First-principles data

| Compound | Symmetry | Functional | Result | expt. |
|---|---|---|---|---|
| elpasolite Cs2KGaF6 | - | r2SCAN | theoretical density 4.49 g/cm^3; formation energy with respect to competing phases -38 meV atom⁻¹; cohesive energy 4.12 eV/atom | - |
| Rb2MnBr6 | P-3m1 | r2SCAN+U | theoretical density 3.97 g/cm^3; formation energy with respect to competing phases 76 meV atom⁻¹ | - |
| fluorite-type LuH2 | Fm-3m | PBEsol | theoretical density 9.645 g/cm^3; mean nearest-neighbor separation 2.147 Å; a 4.958 Å; mean Lu-site bond distance (CN = 8) 2.147 Å | density 9.22 g/cm³ (fluorite), a = 5.034 Å (fluorite, 298 K) |
| Na2CuZr2S5 | R3m | r2SCAN+rVV10 | theoretical density 3.74 g/cm^3; formation energy with respect to competing phases 115 meV atom⁻¹; cohesive energy 4.84 eV/atom; DOS at the Fermi level 0.37 per eV per atom | - |
| Ni2AlSi | P21 | r2SCAN | theoretical density 6.25 g/cm^3; formation energy with respect to competing phases 4 meV atom⁻¹; cohesive energy 4.96 eV/atom; DOS at the Fermi level 0.36 per eV per atom | - |
| chalcopyrite CuAlS2 | - | PBE | theoretical density 3.42 g/cm^3; formation energy with respect to competing phases -69 meV atom⁻¹; cohesive energy 4.09 eV/atom | density 3.47 g/cm³ (chalcopyrite) |
| Pb3GeS4 | P213 | r2SCAN+rVV10 | theoretical density 6.88 g/cm^3; formation energy with respect to competing phases 21 meV atom⁻¹; cohesive energy 3.78 eV/atom | - |
| BaMg2Ge2O7 | Cmcm | r2SCAN | theoretical density 4.04 g/cm^3; formation energy with respect to competing phases 33 meV atom⁻¹; cohesive energy 5.27 eV/atom | - |
| PoOBr2 | P21/m | r2SCAN+rVV10 | theoretical density 5.83 g/cm^3; formation energy with respect to competing phases -34 meV atom⁻¹; cohesive energy 2.85 eV/atom | - |
| scheelite-type RbReO4 | - | r2SCAN | theoretical density 4.95 g/cm^3; cohesive energy 5.33 eV/atom | density 4.99 g/cm³ (H0_4) |
| Pd2S3Cl | C2/m | r2SCAN+rVV10 | theoretical density 4.84 g/cm^3; formation energy with respect to competing phases 29 meV atom⁻¹; cohesive energy 3.66 eV/atom | - |
| MoCl4 | P-1 | r2SCAN+U+rVV10 | theoretical density 3.21 g/cm^3; formation energy with respect to competing phases 35 meV atom⁻¹ | MoCl4 (phase not stated): density 3.192 g/cm³ |
| SnNb2CCl2 | P-3m1 | r2SCAN+rVV10 | theoretical density 5.60 g/cm^3; cohesive energy 5.53 eV/atom; DOS at the Fermi level 0.369 per eV per atom | - |
| Ge3VO8 | Cmmm | r2SCAN | theoretical density 5.82 g/cm^3; cohesive energy 5.27 eV/atom | - |
| Pt8Cu5Al2 | I4/m | r2SCAN | theoretical density 15.38 g/cm^3; cohesive energy 5.19 eV/atom; DOS at the Fermi level 0.45 per eV per atom | - |
| Pu2MgRu | P4/mmm | PBE | theoretical density 11.03 g/cm^3; formation energy with respect to competing phases 67 meV atom⁻¹; cohesive energy 3.77 eV/atom; DOS at the Fermi level 2.40 per eV per atom | - |